Nb4InS8 [F-43m] | DFT-r2SCAN | L*: 65 | a* (CIELAB colour): 1 | b* coordinate in CIELAB colour space: -1 | chroma C*: 1
Co2CaSi2N [I4/mmm] | DFT-r2SCAN | L*: 69 | a* (CIELAB colour): 0.00 | b* coordinate in CIELAB colour space: 2 | chroma C*: 2
Cu4ZrY2Si4 [Immm] | DFT-r2SCAN | L*: 76 | a* (CIELAB colour): -2 | b* coordinate in CIELAB colour space: -1 | chroma C*: 2
AlLa5Se4 [I4/m] | r2SCAN+rVV10 | L*: 64 | a* (CIELAB colour): -2 | b* coordinate in CIELAB colour space: 11 | chroma C*: 11